Calculated properties

Ir4 Li3 Te12 Zr2 (space group P-3m1)
functional: r²SCAN+D4
density: 8.13 g/cm³
energy above competing phases: 48 meV/atom
states at Fermi level: 0.37 per eV per atom

Cs3Ag2CdF9 (space group P-3m1)
functional: r²SCAN shifted to the HSE06 gap
calculated onset above band gap: 0.00 eV
onset of direct absorption at 10 per μm: 0.66 eV
direct absorption at 589 nm: 19 per μm
efficiency of an ideal solar cell 0.5 μm thick by direct absorption: 9.8 %

C12H30IN6NaO6 (space group R-3)
functional: r²SCAN + SOC
valence spin splitting: 0.00 meV
valence spin splitting coefficient α: 0.00 eV Å
conduction spin splitting: 0.00 meV
conduction spin splitting coefficient α: 0.00 eV Å

CsTe4 (space group P21/c), neutral Cs vacancy, 40-atom cell, Cs-rich
functional: r2SCAN
defect formation energy: 3.06 eV

C7H5CuN4S (space group P2_1/c)
functional: r²SCAN+rVV10
bulk over shear modulus: 2.60
longitudinal sound speed: 3.54 km/s
transverse sound speed: 1.79 km/s
mean sound speed: 2.00 km/s
Debye temperature: 269 K
minimum lattice thermal conductivity: 0.80 W/(m K)

C22H26O4 (space group P-1)
functional: r²SCAN+rVV10
energy above hull: 177 meV/atom
cohesive energy: 4.83 eV/atom
density: 1.28 g/cm³

Br6 Cu2 Tc1 (space group R-3)
functional: r2SCAN
volume: 26.7 Å³ per atom

Ga2 Si1 Te1 (space group I-42d), (112) surface
functional: r²SCAN+rVV10
remark: may be polar
surface energy: 0.91 J/m²

Ir1 O7 Y3 (space group P2_1/m)
functional: r2SCAN
energy above hull: 11 meV/atom
cohesive energy: 6.51 eV/atom
density: 6.76 g/cm³
formation energy with spin-orbit coupling: -2.946 eV/atom

C1 Nb1 Sn1 Ti1 (space group P-3m1), point defect V_Nb^{0}, 32-atom cell, from the pure elements
functional: r2SCAN
defect formation energy: 2.58 eV

Cs2 K1 O12 Pu3 (space group R-3m)
functional: r²SCAN+U
net moment: 0.06 μB per atom

Ge10Te36Se54 glass
functional: r²SCAN with HSE06's shift
remark: a learned potential made the glass
refractive index at 1550 nm: 3.512

Al2 O5 Zr1 (space group Cmcm), -1% biaxial strain in the (001) plane
functional: PBEsol
remark: without LO-TO splitting
top optical phonon: 846 cm⁻¹

Cs2 S3 Si1 (space group C2/m), at 300 K
functional: r²SCAN+rVV10
cubic forces at classical thermal displacements percent of harmonic: 20
four phonon percent of heat carrying phonons scattering: 26
tunnelling percent of conductivity: 20

Ge26Te34Se40 glass
functional: r²SCAN+rVV10
remark: a learned potential made the glass
density: 4.774 g/cm³
Young's modulus: 17.504 GPa
mean coordination: 2.540
mean bond length: 2.508 Å
formation energy: -0.080 eV/atom

N3 Y2 Zr2 (space group C2/m), (001) surface, 11.1 Å film
functional: r2SCAN
mean distance to the nearest neighbour: 2.226 Å
distance between the film's outermost nuclei: 9.222 Å
shortest distance between two atoms: 2.070 Å

zinc-blende HgSe
functional: r²SCAN+rVV10
mean phonon frequency: 101 cm-1
Debye temperature of the mean phonon frequency: 193 K
widest phonon gap: 24 cm-1
zero point energy: 18.7 meV/atom
isochoric specific heat at 298 K: 0.174 J/(g K)
experimental value: Debye temperature = 151 K

Al3 Cr1 O6 (space group Pc), at 300 K
functional: r²SCAN+U
lattice thermal conductivity within one 100 nm grain (a): 14 W/(m K)
lattice thermal conductivity within one 100 nm grain (b): 14 W/(m K)
lattice thermal conductivity within one 100 nm grain (c): 14 W/(m K)

ordered Hg0.25Cd0.75S (space group P-43m)
functional: GW (G0W0@r²SCAN)
calculated least direct gap: 1.77 eV
quasiparticle weight at valence top: 0.76
quasiparticle weight at conduction bottom: 0.80
calculated band gap with spin-orbit coupling: 1.77 eV
calculated least direct gap with spin-orbit coupling: 1.77 eV

K3CaHAs2O8 (space group C2/m)
functional: r2SCAN
energy above hull: 0.0 meV/atom
cohesive energy: 4.36 eV/atom
density: 3.19 g/cm³

Mn2 O4 Sc1 (space group Imma)
functional: r2SCAN
bulk modulus: 149 GPa

C3 N6 Y2 (space group C2/m), point defect N_i
functional: r²SCAN with HSE06 band edges
remark: further charges may be stable
transition level above valence band (+2/+1): 0.27 eV
transition level below conduction band (+2/+1): 3.30 eV
transition level above valence band (+1/0): 1.20 eV
transition level below conduction band (+1/0): 2.37 eV
transition level above valence band (0/-1): 2.01 eV
transition level below conduction band (0/-1): 1.56 eV

Cd1 Eu1 Ge1 Se4 (space group Ama2)
functional: r²SCAN+rVV10
energy of formation: -1.03 eV per atom

ordered Ta2.5Nb0.5W2 (space group P4/mmm)
functional: r2SCAN
plasma frequency: 6.63 eV
rms Fermi velocity: 5.68 ×10⁵ m/s
resistivity times mean free path: 6.89 ×10⁻¹⁶ Ω m²
lowest plasma frequency: 4.93 eV
highest plasma frequency: 7.34 eV
resistivity times mean free path along best axis: 5.59 ×10⁻¹⁶ Ω m²